Simulation summary

Formula	Space group	Theory	Calculated E_gap [eV]
Rb3Tl3CrCl8	C2/m	HSE06 hybrid DFT	3.16
NaCuO	I4/mmm	HSE06 hybrid DFT	2.69
trisilicon octachloride (Si3Cl8)	F-43c	HSE06 hybrid DFT	5.90
Pd3AgAu	C2/m	HSE06 hybrid DFT	0.00